First-principles data

1. LaMoN3 (R3c): G₀W₀@r2SCAN computed excess of the least direct gap over the band gap by G0W0, before the exciton 0.37 eV